1. orthorhombic Sn2PtAc (Cmcm, orthorhombic): DFT (r2SCAN) 450 nm reflectance 47 %, 550 nm reflectance 48 %, 633 nm reflectance 49 %, 650 nm reflectance 49 %
2. hexagonal Mg6ScY2 (P6/mmm, hexagonal): DFT (r2SCAN) 450 nm reflectance 56 %, 550 nm reflectance 64 %, 633 nm reflectance 65 %, 650 nm reflectance 64 %
3. orthorhombic Au3Ag2Cu3 (Immm, orthorhombic): DFT (r2SCAN) 450 nm reflectance 54 %, 550 nm reflectance 68 %, 633 nm reflectance 78 %, 650 nm reflectance 80 %
4. Ba2Mg7 (R-3m): DFT (r2SCAN) 450 nm reflectance 67 %, 550 nm reflectance 69 %, 633 nm reflectance 70 %, 650 nm reflectance 69 %